C3H5LiO2 (P21/c) was studied in r2SCAN+rVV10, where its pressure coefficient of the highest-frequency mode equals 11.3 cm-1/GPa, its mode Grüneisen parameter γ(ω_max) equals 0.05, its minimum mode Grüneisen parameter γ_min (ω ≥ 50 cm-1) equals -0.03 and its volumetric elastic modulus equals 14 GPa.